DFT results

r2SCANh run on Mg1 Mo1 O6 Ra1 Sr1 (space group F-43m) finished: cell volume = 522.3 Å³, number of atoms in the cell = 40
PBEsol run on Ga4S4TeSe (space group Imm2) finished: unit cell volume (20 atoms) = 496.7 Å³
r2SCAN+rVV10 run on Mg1 Se1 Sn1 Te1 (space group P6_3mc) finished: unit-cell volume (Z = 2) = 249.8 Å³
optB88-vdW run on Hf3 S5 Se3 W1 (space group Pm) finished: unit-cell volume = 265.2 Å³, number of formula units Z = 1
PBEsol run on Co3 Fe3 Ni1 (space group Fmm2) finished: unit cell volume = 300.5 Å³, number of formula units Z = 4
PBE+U run on Nb2 O9 Sr3 V1 (space group P-3m1) finished: volume of the unit cell (15 atoms) = 202.2 Å³
r2SCAN+rVV10 run on Cd1 Ge1 Se4 Sn2 (space group Pm) finished: unit cell volume = 204.0 Å³, number of formula units Z = 1, volume per atom = 25.50 Å³
PBEsol run on Li1 S3 Ta1 (space group R3c) finished: unit cell volume (hexagonal axes) = 555.1 Å³, number of atoms in the cell = 30
PBE run on La6 Ni2 Tm1 V1 (space group P4/mbm) finished: unit cell volume = 565.4 Å³, number of formula units Z = 2, volume per atom = 28.27 Å³
r2SCAN+D3(BJ)-ATM run on stishovite (silicon dioxide) finished: cell volume V (6 atoms) = 46.51 Å³
r2SCAN run on F6 Lu1 Rh1 (space group R-3) finished: unit cell volume (hexagonal axes, Z = 3) = 342.1 Å³
r2SCAN run on V3Cr6Mo3Ge4 (space group P1) finished: cell volume V (16 atoms) = 207.2 Å³